Calculated properties

At the r2SCAN level, epsilon-Cu₃Sn [No. 59] shows a permittivity at 633 nm (ε1) of 2.3 and a permittivity at 633 nm (ε2) of 16.

According to r2SCAN, NbRhPt₂ [No. 123] has a permittivity at 633 nm (ε1) of 14 and a permittivity at 633 nm (ε2) of 43.

According to r2SCAN+rVV10, TaNi₂Sb₂ [No. 62] has a permittivity at 633 nm (ε1) of 12 and a permittivity at 633 nm (ε2) of 16.

At the r2SCAN level, Er₅Ni₂Te₂ [No. 63] shows a permittivity at 633 nm (ε1) of 2.5 and a permittivity at 633 nm (ε2) of 12.

At the r2SCAN level, MgAgGa4 [F-43m] shows a permittivity at 633 nm (ε1) of -28 and a permittivity at 633 nm (ε2) of 15.

At the r2SCAN level, Sr₂Pt₄GaSi₃ [No. 115] shows a permittivity at 633 nm (ε1) of -8.6 and a permittivity at 633 nm (ε2) of 14.

According to r2SCAN, PdPt₆Sb₂ [No. 71] has a permittivity at 633 nm (ε1) of -5.2 and a permittivity at 633 nm (ε2) of 19.

At the r2SCAN level, YCu₃Ga₂ [No. 194] shows a permittivity at 633 nm (ε1) of -7.9 and a permittivity at 633 nm (ε2) of 14.

At the r2SCAN level, YAu₈Al₄ [No. 139] shows a permittivity at 633 nm (ε1) of -11 and a permittivity at 633 nm (ε2) of 18.

According to r2SCAN, Mg₅Pt₆Ga [No. 71] has a permittivity at 633 nm (ε1) of -7.3 and a permittivity at 633 nm (ε2) of 17.

According to r2SCAN, CaCuAu [No. 12] has a permittivity at 633 nm (ε1) of -4.7 and a permittivity at 633 nm (ε2) of 18.

At the r2SCAN level, CaY₂CuAu₂In₃ [No. 38] shows a permittivity at 633 nm (ε1) of -7.0 and a permittivity at 633 nm (ε2) of 21.

At the r2SCAN level, Ag₃Te [No. 139] shows a permittivity at 633 nm (ε1) of 5.9 and a permittivity at 633 nm (ε2) of 18.

At the r2SCAN level, Ti₆ZnTe₂ [No. 189] shows a permittivity at 633 nm (ε1) of -0.12 and a permittivity at 633 nm (ε2) of 22.

According to r2SCAN, Mg₄PdSn₃ [No. 123] has a permittivity at 633 nm (ε1) of -25 and a permittivity at 633 nm (ε2) of 12.

According to r2SCAN, InAl₅ [No. 12] has a permittivity at 633 nm (ε1) of -55 and a permittivity at 633 nm (ε2) of 22.